HfSSe (P3m1, No. 156) by PBE+D3(BJ) (remark: doubtful) => unit cell volume (Z = 1) 68.90 Å³
SrCu2Ga intermetallic (R-3m, No. 166) by r2SCAN+rVV10 => conventional cell volume (hexagonal axes, Z = 3) 244.9 Å³, volume per atom 20.41 Å³
beryllium aluminum phosphide Be2AlP5 (I-4, No. 82) by LAK => cell volume 275.0 Å³, number of atoms in the cell 16
antiperovskite Ca3SnO by r²SCAN => cell volume 111.8 Å³, number of atoms in the cell 5, volume per atom 22.36 Å³
MgBa6Sc intermetallic (P-6m2, No. 187) by GGA-PBE => volume of the conventional unit cell (8 atoms) 397.8 Å³, volume per atom 49.73 Å³
ordered CsAlTe0.5Se1.5 (C2/c, No. 15) by HSEsol => unit cell volume 2097 Å³, number of atoms in the cell 64, volume per atom 32.77 Å³
Mo (Fm-3m) by LDA => unit cell volume (4 atoms) 61.35 Å³, volume per atom 15.34 Å³
Ti2N2O (Cmc2_1, No. 36) by GGA-PBEsol => volume of the unit cell 325.3 Å³, number of atoms in the cell 20